Calculated properties

compound; space group; theory; result
FrTlIBr; P2/m; hybrid DFT (HSE06); "cell volume V 395.8 Å³; number of atoms in the cell 8"
lithium aluminum disulfide (LiAlS2); P3m1, no. 156; hybrid DFT (HSE06); cell volume V (4 atoms) 68.41 Å³